Simulation summary

[GGA-PBEsol] Zn PKA in GaP (ε = −2%): FP formation energy = 4.06 eV